Simulation summary

Crystal  Symmetry  Method  Result
orthorhombic intermetallic HfZr<sub>2</sub>Pd<sub>5</sub>  Pbam  r²SCAN  energy above the hull (EAH) 76 meV/atom; cohesive energy 5.49 eV per atom; density of states at the Fermi level 0.62 per eV per atom; γ<sub>bare</sub> 11.60 mJ/(mol K²); density 10.62 g/cm^3; formation energy with SOC -0.707 eV per atom
Ba3OTe2  Pnma  r²SCAN+rVV10  vib. entropy (50 K) 51.6 J/(mol K); vib. entropy (100 K) 120.6 J/(mol K); vib. entropy (200 K) 210.0 J/(mol K); vib. entropy (298 K) 266.4 J/(mol K); vib. entropy (600 K) 369.0 J/(mol K); vib. entropy (1000 K) 445.2 J/(mol K)
monoclinic intermetallic CrPt<sub>8</sub>Cu<sub>2</sub>  C2/m  r²SCAN  energy above the hull (EAH) 35 meV/atom; cohesive energy 5.34 eV per atom; density of states at the Fermi level 0.87 per eV per atom; γ<sub>bare</sub> 22.5 mJ/(mol K²); density 18.08 g/cm^3; formation energy with SOC -0.172 eV per atom
orthorhombic Ba<sub>2</sub>GeSe  Cmcm  r²SCAN+rVV10  energy above the hull (EAH) 39 meV/atom; cohesive energy 4.33 eV per atom; density of states at the Fermi level 0.21 per eV per atom; γ<sub>bare</sub> 2.00 mJ/(mol K²); density 5.07 g/cm^3